Simulation summary

BaHfS3 in C2/m, no. 12 / r2SCAN+rVV10 / bulk modulus 47 GPa